DFT results

Compound  Space group  Case  Method  Volume V from the Hammer–Hansen–Nørskov functional (RPBE) [Å^3/atom]  ΔE_f (RPBE) [eV/atom]
tetragonal NbNi6Te2  I4mm  compare: mixture  RPBE  15.64  -0.183